{"formula": "Ta3AlB8", "sg": "P6/mmm", "xc": "r2SCAN, harmonic, at constant volume", "harmonic heat capacity at 298 K by r2SCAN [J/(mol K)]": 192}
{"formula": "ordered Zr0.5Ti0.5C", "sg": "Pmmn", "xc": "PBEsol+DMFT", "electronic heat capacity coefficient γ [mJ/(mol K²)]": 0.668}
{"formula": "TiSnSe4", "sg": "C2/m", "xc": "PBEsol+DMFT", "electronic heat capacity coefficient γ [mJ/(mol K²)]": 5.784}
{"formula": "Fe7Al4Ge6", "sg": "Im-3m", "xc": "r2SCAN", "energy above hull [meV/atom]": 149, "cohesive energy [eV/atom]": 4.13, "states at Fermi level [per eV per atom]": 0.33, "unenhanced Sommerfeld coefficient [mJ/(mol K²)]": 13.3, "density [g/cm³]": 6.80}
{"formula": "LaFe", "sg": "Fmmm", "xc": "r2SCAN+rVV10", "energy above hull [meV/atom]": 228, "cohesive energy [eV/atom]": 4.35, "states at Fermi level [per eV per atom]": 0.72, "unenhanced Sommerfeld coefficient [mJ/(mol K²)]": 3.38, "density [g/cm³]": 6.20}
{"formula": "Hf4VRu5", "sg": "P4/mmm", "xc": "r2SCAN", "energy above hull [meV/atom]": 44, "cohesive energy [eV/atom]": 6.87, "states at Fermi level [per eV per atom]": 0.28, "unenhanced Sommerfeld coefficient [mJ/(mol K²)]": 6.5, "density [g/cm³]": 13.02, "formation energy with spin-orbit coupling [eV/atom]": -0.721}
{"formula": "Cr5Ge3", "sg": "I4/mcm", "xc": "r2SCAN", "vibrational entropy (50 K) [J/(mol K)]": 23.2, "vibrational entropy (100 K) [J/(mol K)]": 85.6, "vibrational entropy (200 K) [J/(mol K)]": 192.0, "vibrational entropy (298 K) [J/(mol K)]": 265.6, "vibrational entropy (600 K) [J/(mol K)]": 400.0, "vibrational entropy (1000 K) [J/(mol K)]": 501.6}
{"formula": "Mo2RuAl", "sg": "Immm", "xc": "r2SCAN", "energy above hull [meV/atom]": 65, "cohesive energy [eV/atom]": 5.60, "states at Fermi level [per eV per atom]": 0.44, "unenhanced Sommerfeld coefficient [mJ/(mol K²)]": 4.16, "density [g/cm³]": 9.14}
{"formula": "ScIn4", "sg": "I4/m", "xc": "r2SCAN", "energy above hull [meV/atom]": 113, "cohesive energy [eV/atom]": 2.94, "states at Fermi level [per eV per atom]": 0.71, "unenhanced Sommerfeld coefficient [mJ/(mol K²)]": 8.40, "density [g/cm³]": 7.01}
{"formula": "V9InSn2", "sg": "P4_2/mmc", "xc": "PBEsol+DMFT at 600 K with a fixed double counting", "magnetic ions' share of the states at the poorer edge of the gap by DMFT, taken as 0 if there is no gap or a wide band sets it [%]": 0.00, "electronic heat capacity coefficient by DMFT [mJ/(mol K²)]": 88}
{"formula": "Ca2CuAlO5", "sg": "Ima2", "xc": "r2SCAN", "vibrational entropy (50 K) [J/(mol K)]": 5.4, "vibrational entropy (100 K) [J/(mol K)]": 31.5, "vibrational entropy (200 K) [J/(mol K)]": 101.7, "vibrational entropy (298 K) [J/(mol K)]": 163.8, "vibrational entropy (600 K) [J/(mol K)]": 298.8, "vibrational entropy (1000 K) [J/(mol K)]": 408.6}
{"formula": "CrTiMoO6", "sg": "P4_2nm", "xc": "r2SCAN+U", "vibrational entropy (50 K) [J/(mol K)]": 5.4, "vibrational entropy (100 K) [J/(mol K)]": 26.1, "vibrational entropy (200 K) [J/(mol K)]": 85.5, "vibrational entropy (298 K) [J/(mol K)]": 144.0, "vibrational entropy (600 K) [J/(mol K)]": 275.4, "vibrational entropy (1000 K) [J/(mol K)]": 384.3}